Simulation summary

moissanite-6H (SiC) was studied in r2SCAN meta-GGA, where its refractive index for light polarized perpendicular to the c axis equals 2.557 and its index of refraction for c-polarized light equals 2.597. Measurements on SiC (P63mc) find a refractive index of 2.647 (6H, at 589 nm, in the basal plane) and a refractive index of 2.68 (6H, at 620 nm, along c, 293 K).

AgGaGeSe$_4$ in I-4 was studied in r2SCAN meta-GGA, where its refractive index for light polarized perpendicular to the c axis equals 2.684 and its index of refraction for c-polarized light equals 2.707.